Calculated properties

1T-hafnium diselenide, scheme: MBD-FI, parts: layers by HSE06+TS → HSE06+TS exfoliation energy 26.3 meV Å⁻²
Ca3In6Bi2Sb (C2/m) by PET-OMat-S (machine-learned potential) → E_f -0.42 eV atom⁻¹
hexagonal barium gallium silicide (Ba2Ga3Si) (P6/mmm), -1% (11-20) biaxial strain by r2SCAN → theoretical bandgap 0.00 eV
tetragonal lithium uranium neptunium nitride (Li2UNpN4) (I-4m2) by r2SCAN → theoretical bandgap 0.65 eV